## Ga4HgSb4Te (R3m, #160), (11-20) facet
DFT (r2SCAN) results
remark: on (11−20), S next to Ga, H to Sb
r²SCAN barrier height ΔE‡ for dissociating adsorbed H2S: 0.36 eV
r2SCAN transition-state energy for H2S dissociation: -0.27 eV
dissociative chemisorption energy of H2S with fragments on neighbouring sites at the r²SCAN level: -0.66 eV